NiTi3V2(PO4)6 (R3)
functional: HSE06
computed band gap: 1.7 eV

Cr3Ge (Pm-3n)
functional: SCAN
density of states N(E) averaged over approximately EF ± 0.2 eV: 0.744 states/eV per atom

crystalline Mo3V gate on Al2O3, with 4.5 O/nm² at the interface
functional: r2SCAN
remark: a learned potential made the glass
work function of the metal surface exposed by separating the interface: 5.168 eV
work of separation W_sep without relaxation: 2.495 J/m²

SrAl2Sb2 (R-3m)
functional: r²SCAN + spin-orbit coupling
remark: The undoped crystal's own electrons and holes change the coefficient by 10 μV/K or more up to 10¹⁸ per cm³ at 300 K, up to 10¹⁹ at 600 K and up to 10¹⁹ at 900 K, and the second set's often at heavier doping and lower temperature too. Those values, of which some even have their sign reversed, hang on the gap, and on giving electrons and holes the same relaxation time. r2SCAN usually makes a gap too narrow. HSE06 gives these bands a gap of 0.29 eV
Seebeck coefficient Sa of the undoped material at 300 K: -167 μV K⁻¹
Seebeck coefficient Sa of the undoped material at 600 K: -166 μV K⁻¹
Seebeck coefficient Sa of the undoped material at 900 K: -166 μV K⁻¹
Seebeck coefficient Sc of the undoped material at 300 K: 202 μV K⁻¹
Seebeck coefficient Sc of the undoped material at 600 K: 147 μV K⁻¹
Seebeck coefficient Sc of the undoped material at 900 K: 134 μV K⁻¹